Computed values

UOs2 (P6_3/mmc) by r²SCAN → volume-normalised absorption cross-section of a small spherical particle in water over 400–700 nm 9.0 μm²/μm³, volume-normalised absorption cross-section of a small spherical particle in water over 700–1350 nm 3.0 μm²/μm³
ScZrIn2 (P4/mmm) by r²SCAN → volume-normalised absorption cross-section of a small spherical particle in water over 400–700 nm 13 μm²/μm³, volume-normalised absorption cross-section of a small spherical particle in water over 700–1350 nm 7.1 μm²/μm³
Ni6Sb (R-3m) by r²SCAN → volume-normalised absorption cross-section of a small spherical particle in water over 400–700 nm 21 μm²/μm³, volume-normalised absorption cross-section of a small spherical particle in water over 700–1350 nm 5.6 μm²/μm³
CeZrTaN3 (P21/m) by r²SCAN → volume-normalised absorption cross-section of a small spherical particle in water over 400–700 nm 19 μm²/μm³, volume-normalised absorption cross-section of a small spherical particle in water over 700–1350 nm 6.5 μm²/μm³
SrAu2In (R-3m) by r²SCAN → volume-normalised absorption cross-section of a small spherical particle in water over 400–700 nm 33 μm²/μm³, volume-normalised absorption cross-section of a small spherical particle in water over 700–1350 nm 5.3 μm²/μm³
WAlB (tungsten aluminum boride) (Cmcm) by r²SCAN → volume-normalised absorption cross-section of a small spherical particle in water over 400–700 nm 7.2 μm²/μm³, volume-normalised absorption cross-section of a small spherical particle in water over 700–1350 nm 6.6 μm²/μm³
Pt2SnSe3 (P-3m1) by r²SCAN → volume-normalised absorption cross-section of a small spherical particle in water over 400–700 nm 16 μm²/μm³, volume-normalised absorption cross-section of a small spherical particle in water over 700–1350 nm 7.2 μm²/μm³
Sr3Cu2Si2 (C2/m) by r²SCAN → volume-normalised absorption cross-section of a small spherical particle in water over 400–700 nm 23 μm²/μm³, volume-normalised absorption cross-section of a small spherical particle in water over 700–1350 nm 8.1 μm²/μm³
BaRh3In2 (P6/mmm) by r²SCAN → volume-normalised absorption cross-section of a small spherical particle in water over 400–700 nm 25 μm²/μm³, volume-normalised absorption cross-section of a small spherical particle in water over 700–1350 nm 6.9 μm²/μm³
BaSrCa2Rh (P4/mmm) by r²SCAN → volume-normalised absorption cross-section of a small spherical particle in water over 400–700 nm 31 μm²/μm³, volume-normalised absorption cross-section of a small spherical particle in water over 700–1350 nm 9.5 μm²/μm³
YNi2AsN (Cmcm) by r²SCAN → volume-normalised absorption cross-section of a small spherical particle in water over 400–700 nm 20 μm²/μm³, volume-normalised absorption cross-section of a small spherical particle in water over 700–1350 nm 7.9 μm²/μm³
Au3Sb (Pnma) by r²SCAN → volume-normalised absorption cross-section of a small spherical particle in water over 400–700 nm 14 μm²/μm³, volume-normalised absorption cross-section of a small spherical particle in water over 700–1350 nm 2.8 μm²/μm³
ScMnCoSi2 (I-4m2) by r²SCAN → volume-normalised absorption cross-section of a small spherical particle in water over 400–700 nm 15 μm²/μm³, volume-normalised absorption cross-section of a small spherical particle in water over 700–1350 nm 5.6 μm²/μm³
La2Rh5InSi2 (P4/mbm) by r²SCAN → volume-normalised absorption cross-section of a small spherical particle in water over 400–700 nm 15 μm²/μm³, volume-normalised absorption cross-section of a small spherical particle in water over 700–1350 nm 6.0 μm²/μm³
YMgIrPd (F-43m) by r²SCAN → volume-normalised absorption cross-section of a small spherical particle in water over 400–700 nm 28 μm²/μm³, volume-normalised absorption cross-section of a small spherical particle in water over 700–1350 nm 3.4 μm²/μm³
ZnGaAl6 (P4/mmm) by r²SCAN → volume-normalised absorption cross-section of a small spherical particle in water over 400–700 nm 2.8 μm²/μm³, volume-normalised absorption cross-section of a small spherical particle in water over 700–1350 nm 1.1 μm²/μm³
CaY4Pt5 (P4/mmm) by r²SCAN → volume-normalised absorption cross-section of a small spherical particle in water over 400–700 nm 30 μm²/μm³, volume-normalised absorption cross-section of a small spherical particle in water over 700–1350 nm 7.7 μm²/μm³
HfZrFe4 (F-43m) by r²SCAN → volume-normalised absorption cross-section of a small spherical particle in water over 400–700 nm 13 μm²/μm³, volume-normalised absorption cross-section of a small spherical particle in water over 700–1350 nm 3.5 μm²/μm³
La6RhSe5 (C2/m) by r²SCAN+rVV10 → volume-normalised absorption cross-section of a small spherical particle in water over 400–700 nm 17 μm²/μm³, volume-normalised absorption cross-section of a small spherical particle in water over 700–1350 nm 15 μm²/μm³
Mg14ZnSn (Amm2) by r²SCAN → volume-normalised absorption cross-section of a small spherical particle in water over 400–700 nm 5.2 μm²/μm³, volume-normalised absorption cross-section of a small spherical particle in water over 700–1350 nm 1.3 μm²/μm³
YInSn (Cmcm) by r²SCAN → volume-normalised absorption cross-section of a small spherical particle in water over 400–700 nm 16 μm²/μm³, volume-normalised absorption cross-section of a small spherical particle in water over 700–1350 nm 4.9 μm²/μm³
YSc3C2Se2 (P3m1) by r²SCAN → volume-normalised absorption cross-section of a small spherical particle in water over 400–700 nm 13 μm²/μm³, volume-normalised absorption cross-section of a small spherical particle in water over 700–1350 nm 2.2 μm²/μm³
BaIr2P2 (I4/mmm) by r²SCAN → volume-normalised absorption cross-section of a small spherical particle in water over 400–700 nm 15 μm²/μm³, volume-normalised absorption cross-section of a small spherical particle in water over 700–1350 nm 9.3 μm²/μm³
CaMg12Zn5 (Immm) by r²SCAN → volume-normalised absorption cross-section of a small spherical particle in water over 400–700 nm 9.0 μm²/μm³, volume-normalised absorption cross-section of a small spherical particle in water over 700–1350 nm 2.1 μm²/μm³